1. AsAuS (Pca21, #29), substitutional fluorine on the sulfur site: HSE06 (+1/0) level relative to the valence band maximum 0.43 eV, (+1/0) level's depth below the conduction band minimum 0.41 eV, (0/−1) level relative to the valence band maximum 0.51 eV, (0/−1) level's depth below the conduction band minimum 0.33 eV
2. FeSbSe (P21/c, #14), hydrogen interstitial: r2SCAN with HSE06 band edges (+1/0) level relative to the valence band maximum 0.90 eV, (+1/0) level's depth below the conduction band minimum 0.27 eV